First-principles data

Compound	Space group	Case	Method	Result
Br2Cl4Rb2Ti	No. 139	+1.6% biaxial strain in the (001) plane	PBEsol	strain energy E_s 0.837 meV atom⁻¹; direction-averaged in-plane stress σ_ip (positive for tension) 0.282 GPa
cesium tetradecahydrononaborate	No. 2	-	HSE06	calculated direct band gap 4.74 eV; calculated SOC-corrected band gap 4.72 eV